First-principles data

sulvanite-type copper vanadium telluride (Cu3VTe4) | r2SCAN, harmonic | high-to-low edge ratio of the lowest-lying vibrational band gap at the r2SCAN level (1 if no gap opens) 1.56 | DFT-r2SCAN zero point energy 27.1 meV per atom | entropy of lattice vibrations at 298 K at the r2SCAN level 306.4 J/(mol K)
SrLa2Pd9 [R-3m], at 12 GPa | PBEsol+DMFT | Sommerfeld coefficient 10.90 mJ/(mol K²)
NbTiCo10 [R-3] | PBEsol+DMFT | Sommerfeld coefficient 98.62 mJ/(mol K²)
Nb4Mn3Fe [Pmmm], -0.8% biaxial strain in the (010) plane | PBEsol+DMFT | Sommerfeld coefficient 21.968 mJ/(mol K²)
CaLa7Sc8O24 [Pm] | r2SCAN | distance to the convex hull 27 meV per atom | cohesive energy 6.98 eV atom⁻¹ | total density of states (TDOS) at EF 0.44 per eV per atom | γ_band 41.2 mJ/(mol K²) | mass density 5.50 g/cm³
Y6GeS4 [Cmcm] | r2SCAN | distance to the convex hull 24 meV per atom | cohesive energy 5.55 eV atom⁻¹ | total density of states (TDOS) at EF 0.44 per eV per atom | γ_band 11.4 mJ/(mol K²) | mass density 4.86 g/cm³
BaGdFe2O5 [Pmma] | r2SCAN+U | S_vib(50 K) 18.0 J/(mol K) | S_vib(100 K) 62.1 J/(mol K) | S_vib(200 K) 148.5 J/(mol K) | S_vib(298 K) 217.8 J/(mol K) | S_vib(600 K) 360.0 J/(mol K) | S_vib(1000 K) 470.7 J/(mol K)
MoPt2Au2 [P-3m1], -1% uniaxial strain along [1-100] | PBEsol+DMFT | Sommerfeld coefficient 12.940 mJ/(mol K²)
Sr4Ga10Ge13 [I-43m], element: Sr | a learned potential, harmonic, at constant volume, without any electrons' part, on a structure that the potential relaxed and DFT didn't | constant-volume heat capacity CV at 298 K (MLIP, harmonic approximation) 640 J/(mol K)
VO(PO4) [P4/n] | r2SCAN+rVV10 | S_vib(50 K) 5.6 J/(mol K) | S_vib(100 K) 24.5 J/(mol K) | S_vib(200 K) 66.5 J/(mol K) | S_vib(298 K) 105.7 J/(mol K) | S_vib(600 K) 198.1 J/(mol K) | S_vib(1000 K) 278.6 J/(mol K) [experiment: VO(PO4) (phase not stated): standard entropy = 125.1 J/(mol K) (298 K)]
CrTiNbO6 [P3] | a learned potential, harmonic, at constant volume, on a structure that the potential relaxed and DFT didn't | constant-volume heat capacity CV at 298 K (MLIP, harmonic approximation) 162.9 J/(mol K)
BaPd4P2 [Cmmm] | r2SCAN | distance to the convex hull 31 meV per atom | cohesive energy 4.35 eV atom⁻¹ | total density of states (TDOS) at EF 0.62 per eV per atom | γ_band 10.22 mJ/(mol K²) | mass density 7.72 g/cm³